DFT results

| compound | theory | remark | bulk-crystal DC dielectric constant of the film material in the thickness direction | bulk electronic dielectric constant of the film material normal to the interface |
|---|---|---|---|---|
| orthorhombic YAlO3(110)/hexagonal Ru(0001) interface | r2SCAN+rVV10 | this method missed its lab check | 16.0 | 3.86 |